formula & space group & functional & result \\
\hline
monoclinic Ba$_2$Ir$_2$Al$_7$Tl & P2/m, no. 10 & DFT-PBEsol & unit cell volume 259.8 Å³; number of formula units Z 1; volume per atom 21.65 Å³ \\
D022 HfAl$_3$ & I4/mmm, no. 139 & DFT-r2SCAN & unit cell volume (Z = 2) 136.2 Å³ \\
tetragonal TaRh$_2$Ir & I4/mmm, no. 139 & DFT-r2SCAN & unit cell volume (8 atoms) 117.2 Å³; volume per atom 14.65 Å³ \\
BaYAuSe3 & C2/m & r²SCAN+rVV10 & unit cell volume (Z = 4) 650.2 Å³ \\
tetragonal Li$_2$CaSiO$_4$ & I-42m, no. 121 & DFT-PBEsol & conventional cell volume (16 atoms) 162.7 Å³ \\
tetragonal Sc$_3$Ru$_4$Sn & P4/mmm, no. 123 & DFT-r2SCAN & cell volume 130.2 Å³; number of formula units Z 1 \\
C10H10Cl4N2Pt & C2/m & HSE06+D3(BJ) & unit cell volume 619.4 Å³; number of atoms in the cell 54 \\
half-Heusler ScAuSn & - & DFT-r2SCAN & volume of the conventional unit cell (Z = 4) 270.7 Å³ \\
CdSb4Te7 & P-3m1 & rVV10 & unit cell volume 399.5 Å³; number of formula units Z 1 \\
rhombohedral PbSrSbBr & R3m, no. 160 & rev-vdW-DF2 & conventional cell volume (hexagonal axes, Z = 3) 427.5 Å³ \\
Ni3In2S2 & R-3m & DFT-r2SCAN & unit cell volume (hexagonal axes, 21 atoms) 337.6 Å³; volume per atom 16.08 Å³ \\
lonsdaleite (C) & - & PET-MAD-S 1.6 (machine-learned potential) & volume of the conventional unit cell 22.61 Å³; number of atoms in the cell 4 \\
tetragonal Cs$_2$KSnBr$_6$ & I4/m, no. 87 & r²SCAN+rVV10 & unit cell volume (Z = 2) 768.8 Å³; volume per atom 38.44 Å³ \\
Na3TlCoO3 & Cc & PBE+U & cell volume 542.7 Å³; number of formula units Z 4 \\
rhombohedral BaCuZnAl & R3m, no. 160 & DFT-HSE06 & volume of the conventional unit cell (hexagonal axes, Z = 3) 296.4 Å³ \\
SC16 GaAs & Pa-3, no. 205 & r²SCAN+D3(BJ) & cell volume 333.1 Å³; number of atoms in the cell 16 \\
rhombohedral NaNbN$_2$ & R-3m, no. 166 & PET-OMat-S+D3(BJ) (machine-learned potential) & unit-cell volume (hexagonal axes) 142.1 Å³; number of formula units Z 3; volume per atom 11.84 Å³ \\
double perovskite La$_2$MgTiO$_6$ & - & DFT-r2SCAN & unit cell volume (20 atoms) 244.2 Å³ \\
Mg2Zr7Pt & P4mm & DFT-r2SCAN & unit cell volume 221.8 Å³; number of atoms in the cell 10 \\
trigonal YCu$_2$ScSe$_4$ & P3m1, no. 156 & DFT-HSE06 & unit cell volume (8 atoms) 178.7 Å³ \\
Bi2Sb2Se3TeS2 & Cm & PBE+D3(BJ) & conventional cell volume 546.5 Å³; number of formula units Z 2; volume per atom 27.33 Å³ \\
V3Si & I-42m & DFT-HSE06 & unit cell volume (32 atoms) 414.5 Å³ \\
trigonal ScCu$_2$InO$_4$ & P-3m1, no. 164 & DFT-PBE & cell volume 109.4 Å³; number of atoms in the cell 8; volume per atom 13.67 Å³ \\
orthorhombic BaSrMgBi$_2$ & Cmc2$_1$, no. 36 & r²SCAN+rVV10 & unit cell volume (20 atoms) 738.2 Å³ \\